Computed values

amorphous Si0.43B0.31Al0.2Y0.06O0.77N0.63
functional: r²SCAN
remark: a learned potential made the glass
static dielectric constant ε0: 7.023